compound	symmetry	system	theory	remark	result
PdCd2Ga	Fmmm	-	HSE06	-	atomic volume 18 Å^3/atom
monoclinic Pt2Cu3Ga intermetallic	No. 15	-	r²SCAN	-	colour parameter L* 82; CIELAB red-green coordinate a* 0.00; CIELAB b* (+ yellow, − blue) 5; chroma C* 5
tetragonal ScPt2In intermetallic	No. 123	-	PET-MAD-S 1.6 (machine-learned potential)	-	VRH shear modulus G 32.43 GPa; Young's modulus (Voigt–Reuss–Hill average) 90.04 GPa; elastic stiffness coefficient c11 153.4 GPa; elastic stiffness coefficient c12 137.9 GPa; elastic stiffness coefficient c13 114.4 GPa; elastic stiffness coefficient c33 167.7 GPa
trigonal zirconium molybdenum carbide Zr2MoC3	No. 164	-	r²SCAN	-	net magnetic moment μ 0.0 μ_B/atom
NaLiThF6	P42nm	-	HSE06	-	calculated bandgap 8.9 eV
tetragonal indium(III) telluride (In2Te3)	No. 109	p-type transport	HSE06+SOC	-	600 K Seebeck coefficient when doped to 1e+18 carriers per cubic centimeter 509 uV/K; 600 K Seebeck coefficient when doped to 1e+19 carriers per cubic centimeter 316 uV/K; 600 K Seebeck coefficient when doped to 1e+20 carriers per cubic centimeter 160 uV/K; 600 K Seebeck coefficient when doped to 1e+21 carriers per cubic centimeter 66 uV/K
monoclinic PtAuSn6 intermetallic	No. 12	-	r²SCAN	-	(ρλ)_max (worst transport axis) 27.1 ×10⁻¹⁶ Ω m²
monoclinic barium cobalt manganese oxide Ba3CoMn2O9	No. 12	-	r²SCAN	-	TN 177 K; TMF 320 K; Weiss temperature -318 K; energy width of the spin-wave spectrum 67 meV
orthorhombic zinc plutonium oxide ZnPuO4	No. 30	-	r2SCAN+U	-	E_above_hull 129 meV per atom; crystal density 8.08 g cm⁻³
monoclinic Al2AgO3Br	No. 8	-	GGA-PBEsol	-	ΔHf -2.0 eV per atom
Np2H2SeS	P-3m1	237Np Mössbauer spectrum	r²SCAN	-	δIS (Np, rel. to NpAl2) 26 mm/s
rhombohedral zirconium aluminum germanide Zr5Al2Ge3	No. 166	-	GGA-PBEsol	-	average DOS within approximately ±0.2 eV of the Fermi level 0.541 states/eV per atom
tetragonal NbSiTe	No. 129	-	r2SCAN+rVV10	-	shear elastic modulus 36.1 GPa; E 90.2 GPa; Poisson coefficient 0.25; crystal density 6.55 g cm⁻³; bulk modulus of elasticity 49.1 GPa; A^U 5.7
Mg3BeH4F4	C2	-	r²SCAN	-	mean high-frequency relative permittivity 1.779; long-wavelength refractive index n∞ averaged over polarisation directions 1.334
hexagonal GdNiIn intermetallic	No. 189	-	r²SCAN	-	electric field gradient Vzz at Gd -2.23 ×10²¹ V/m²; EFG asymmetry (Gd) 0.61; Gd quadrupolar coupling constant CQ (absolute value) 68.6 MHz; Gd NQR frequency ν_NQR (highest line) 36.4 MHz; electric field gradient Vzz at In -2.30 ×10²¹ V/m²; EFG asymmetry (In) 0.17
Nb2O3	R-3c	-	r²SCAN	-	atomic volume 12 Å^3/atom
hexagonal Mg3Sc3Pt2 intermetallic	No. 189	-	HSE06	-	lowest zone-center optical phonon frequency (negative if imaginary) 84.86 cm^-1
melt-quenched amorphous titanium strontium oxide (Ti0.88Sr0.12O1.88)	-	-	r2SCAN+rVV10	a learned potential made the glass	phonon heat capacity Cv(100 K) in the harmonic approximation 0.237 J/g·K; phonon heat capacity Cv(150 K) in the harmonic approximation 0.378 J/g·K; phonon heat capacity Cv(200 K) in the harmonic approximation 0.491 J/g·K; phonon heat capacity Cv(250 K) in the harmonic approximation 0.575 J/g·K; phonon heat capacity Cv(300 K) in the harmonic approximation 0.638 J/g·K; phonon heat capacity Cv(400 K) in the harmonic approximation 0.719 J/g·K
SnSiO4	Cmmm	+2% uniaxial strain along [001]	r²SCAN	-	lowest zone-center optical phonon frequency (negative if imaginary) 156.4 cm^-1; direction-averaged lattice contribution to the thermal conductivity at room temperature with every element isotopically pure 18.98 W m-1 K-1
tetragonal TaRh2Zn intermetallic	No. 123	-	GGA-PBEsol	without LO-TO splitting	ω_max(Γ) 212 cm^-1
monoclinic uranium vanadium carbide U2V2C3 (31-1) surface	No. 12	-	r²SCAN	-	vacuum work function 3.2 eV
Sr2Zr3N5	P21/m	-	a learned potential, quasi-harmonic to first order, on a structure that the potential relaxed and DFT didn't	-	MLIP-predicted CLTE at room temperature, averaged over the three axes 8.2 10⁻⁶/K; MLIP-predicted mean CLTE, 300 K to 1000 K 9.3 10⁻⁶/K; Grüneisen parameter γ at room temperature (MLIP) 1.61; thermal pressure coefficient αK_T at room temperature (MLIP) 3.91 MPa/K
cubic SiGe(110)/cubic Ge(110) junction, fit 2	-	-	r2SCAN+rVV10 with HSE06 band edges	this method missed its lab check	valence band offset (SiGe relative to Ge) -0.42 eV; conduction band offset (SiGe relative to Ge) -0.08 eV
orthorhombic MnBaO2I	No. 63	-	r2SCAN+U+rVV10	-	ΔHf -2.3 eV per atom
CsSnBrF2	Cm	-	r2SCAN+SOC	-	spin splitting of the valence band 68 meV; conduction-band spin splitting Δc 13 meV; conduction band spin splitting parameter αc 0.18 eV Å
monoclinic Ba2Sc2B4O11	No. 15	V(Ba) center	HSE06	further charges may be stable	ε(-1/0) − Ev 0.73 eV; Ec − ε(-1/0) 4.59 eV; ε(-2/-1) − Ev 0.84 eV; Ec − ε(-2/-1) 4.47 eV
BaSr2RhO5	Immm	(010) surface, 5.9 Å film	optPBE-vdW	doubtful: it includes the strain energy of another functional's geometry	surface energy 1.5 J/m2
Ti4GeSi3	P21/m	-	r²SCAN	-	electric field gradient Vzz at Ge -4.18 ×10²¹ V/m²; EFG asymmetry (Ge) 0.65; Ge quadrupolar coupling constant CQ (absolute value) 19.8 MHz; Ge NQR frequency ν_NQR (highest line) 3.19 MHz
monoclinic TaRh2Ir8 intermetallic	No. 12	-	r²SCAN	-	electron occupation of the 5d subshell per tantalum atom 3.9; normalized first moment of the occupied Ta 5d projected density of states about EF -3.84 eV; electron occupation of the 4d subshell per rhodium atom 8.2; normalized first moment of the occupied Rh 4d projected density of states about EF -3.19 eV; electron occupation of the 5d subshell per iridium atom 7.8; normalized first moment of the occupied Ir 5d projected density of states about EF -3.70 eV
monoclinic potassium silver calcium chloride K2Ag2CaCl6	No. 12	-	r2SCAN+rVV10	-	me* (14° from a*) 0.46 m₀; electron m* (∥ b) 0.50 m₀; me* (14° from [001]) 0.61 m₀
hexagonal DyPdIn intermetallic	No. 189	-	r²SCAN	4f levels left out	calculated bandgap 0.0 eV
Ti8ON3	C2/m	-	r²SCAN	-	crystal density 4.97 g cm⁻³; signed distance to the hull of all other phases (positive above) 20 meV per atom; atomization energy per atom 6.13 eV per atom; density of states at the Fermi energy 0.86 per eV per atom